[DFT-HSE06] wolframite-type FeVO4 (space group P2/c, #13): cell volume (Z = 2) = 117.8 Å³
[r2SCAN+rVV10] Mn4F13 (space group P1, #1): volume of the unit cell = 211.6 Å³, number of formula units Z = 1, volume per atom = 12.45 Å³
[DFT-r2SCAN] RuAsP (space group P2/m): volume of the conventional unit cell = 94.32 Å³, number of atoms in the cell = 6, volume per atom = 15.72 Å³
[DFT-r2SCAN] Fe2Co3Ni4 (space group C2/m, #12): unit cell volume (18 atoms) = 196.2 Å³
[DFT-r2SCAN] ZnMo3O7 (space group R3): volume of the conventional unit cell (hexagonal axes, 33 atoms) = 371.2 Å³
[HSEsol] LiInS2 (space group P-4m2): unit cell volume (4 atoms) = 88.13 Å³
[r2SCAN+rVV10] V2Ga5 (space group P4/mbm, #127): cell volume V (Z = 2) = 213.9 Å³, volume per atom = 15.28 Å³
[DFT-r2SCAN] Ta2Nb2Ru (space group I4/mmm, #139): unit-cell volume (Z = 2) = 169.7 Å³
[SevenNet-l3i5 (machine-learned potential)] CoRu3Ni2Si3 (space group I-4m2): volume of the conventional unit cell = 246.2 Å³, number of formula units Z = 2
[MACE-MPA-0 (machine-learned potential)] PbCaHf2O6 (space group P4/mmm, #123): volume of the conventional unit cell (10 atoms) = 140.9 Å³, volume per atom = 14.09 Å³
[r2SCAN+rVV10] LiPtAl2 (space group Fm-3m, #225): volume of the unit cell (Z = 4) = 219.8 Å³, volume per atom = 13.74 Å³
[BLYP] BaNd2ZnO5 (space group I4/mcm, #140): volume of the conventional unit cell (36 atoms) = 564.1 Å³
[DFT-r2SCAN] Cd6Zn (space group R-3, #148): unit cell volume (hexagonal axes) = 451.5 Å³, number of formula units Z = 3
[SCAN+rVV10] HfZr2Se3S3 (space group P1): conventional cell volume (Z = 1) = 218.0 Å³
[DFT-PBEsol] Co2TaNb5S12 (space group P321, #150): unit-cell volume = 319.3 Å³, number of formula units Z = 1, volume per atom = 15.96 Å³
[WC] BaCaZn (space group C2/m) (remark: doubtful: it relaxed to a cell whose proportions differ from the given one's by over 8%): unit cell volume (Z = 4) = 424.8 Å³